Calculated properties

Calculations on C2NbTa [R-3m] with SevenNet-l3i5 (machine-learned potential) yield a unit-cell volume (hexagonal axes, 12 atoms) of 136.2 Å³.
With optB86b-vdW, we obtain for monoclinic B2S3 a unit-cell volume of 779.2 Å³ and a number of atoms in the cell of 40.
Calculations on Pb3Sc5 [P6_3/mcm] with vdW-DF2 yield a unit-cell volume (16 atoms) of 416.3 Å³ and a volume per atom of 26.02 Å³.
With r²SCAN, we obtain for Ga3GeY [C2/m] a unit-cell volume of 3293 Å³ and a number of atoms in the cell of 160.
With HSE, we obtain for S2Sc3Se [Immm] a unit-cell volume (Z = 2) of 220.0 Å³.
Calculations on AlNiSc [Imma] with r²SCAN yield a unit-cell volume of 184.3 Å³ and a number of atoms in the cell of 12.
Calculations on Ta2MoW3 [Cmmm] with r²SCAN yield a unit-cell volume (12 atoms) of 197.2 Å³.
With PET-OMAD-S (machine-learned potential), we obtain for GaMgRhTi [F-43m] a unit-cell volume of 237.3 Å³ and a number of formula units Z of 4.
Calculations on AlAsIn2Sb2 [I-4m2] with PET-OMAD-S (machine-learned potential) yield a unit-cell volume (12 atoms) of 366.4 Å³.
With GGA-PBEsol, we obtain for AlB5N4Sb2 [Cm] a unit-cell volume of 332.4 Å³, a number of formula units Z of 2 and a volume per atom of 13.85 Å³.
Calculations on InRhSn [Ima2] with BEEF-vdW yield a unit-cell volume (12 atoms) of 248.5 Å³.
With rev-vdW-DF2, we obtain for AlBN2 [Pmm2] a unit-cell volume (Z = 2) of 86.46 Å³ and a volume per atom of 10.81 Å³.
With HSE, we obtain for AlC2TaTi2 [P6_3mc] a unit-cell volume (12 atoms) of 151.9 Å³.
With r2SCAN+rVV10, we obtain for CLa3S2 [I4/mmm] a unit-cell volume of 289.8 Å³, a number of formula units Z of 2 and a volume per atom of 24.15 Å³.
With PET-OMat-S (machine-learned potential), we obtain for Co3Ag2Ni [C2/m] a unit-cell volume of 158.3 Å³ and a number of atoms in the cell of 12.
Calculations on Na3Ni2SbO6 [C2/m] with GGA-PBE yield a unit-cell volume (24 atoms) of 269.5 Å³.
Calculations on Co3NiY2 [R-3m] with r²SCAN yield a unit-cell volume (hexagonal axes, Z = 3) of 279.0 Å³ and a volume per atom of 15.50 Å³.
With HSE, we obtain for AlB2-type BaGa2 a unit-cell volume of 87.81 Å³, a number of formula units Z of 1 and a volume per atom of 29.27 Å³.
Calculations on Cu2Rb2S4Ti [P4_2/mcm] with HSE06+D3 yield a unit-cell volume (Z = 2) of 392.0 Å³.
With vdW-DF2, we obtain for SbSe2SnY4 [P2/m] a unit-cell volume of 234.6 Å³, a number of formula units Z of 1 and a volume per atom of 29.33 Å³.
Calculations on 18R-SZn with Stillinger-Weber (force field) yield a unit-cell volume (hexagonal axes) of 710.9 Å³ and a number of formula units Z of 18.
With SG4, we obtain for L12 AgPt3 [Pm-3m] a unit-cell volume of 60.89 Å³, a number of formula units Z of 1 and a volume per atom of 15.22 Å³.
Calculations on AgLa4S7 [C2/m] with GGA-PBEsol yield a unit-cell volume of 578.4 Å³ and a number of atoms in the cell of 24.
With r²SCAN, we obtain for MoRuV6 [P4/mmm] a unit-cell volume of 107.5 Å³, a number of atoms in the cell of 8 and a volume per atom of 13.44 Å³.
Calculations on Mg2SSe [P3m1] with PET-OMat-S (machine-learned potential) yield a unit-cell volume (12 atoms) of 299.5 Å³.
With r²SCAN, we obtain for Ru2TaZr [Fm-3m] a unit-cell volume (Z = 4) of 263.0 Å³.
Calculations on Cl2F2Ge [P-43m] with r2SCAN+D4 yield a unit-cell volume of 264.3 Å³ and a number of formula units Z of 2.
Calculations on GeO6Sr2Zr [Amm2] with MACE-MPA-0 (machine-learned potential) yield a unit-cell volume of 271.1 Å³ and a number of atoms in the cell of 20.
Calculations on Cl3CrCs [I4/mcm] with HSE06+D3 yield a unit-cell volume (Z = 4) of 520.2 Å³ and a volume per atom of 26.01 Å³.
With SevenNet-l3i5 (machine-learned potential), we obtain for CaO2SSn [P4mm] a unit-cell volume of 88.22 Å³, a number of formula units Z of 1 and a volume per atom of 17.64 Å³.
Calculations on B8CaNb2Sr [Immm] with BEEF-vdW yield a unit-cell volume (24 atoms) of 260.9 Å³ and a volume per atom of 10.87 Å³.
With GGA-PBEsol, we obtain for O2Si [I4_1/amd] a unit-cell volume (Z = 4) of 103.8 Å³.